YScRh in P6̄2m, no. 189
functional: r2SCAN meta-GGA
unit-cell volume (9 atoms): 197.5 Å³

BiGaAsSb in R3m
functional: GGA-PBEsol
unit-cell volume (hexagonal axes): 295.7 Å³
number of atoms in the cell: 12

Fe₂CoPt in Amm2, no. 38
functional: EAM (force field)
unit-cell volume (Z = 6): 286.4 Å³

BaPdH₆ in R3̄m, no. 166
functional: revTPSS
unit-cell volume (hexagonal axes, 24 atoms): 277.4 Å³